DFT results

- intermetallic Co2NiIn3 (space group P4/mmm): DFT-PBEsol unit cell volume (6 atoms) 88.25 Å³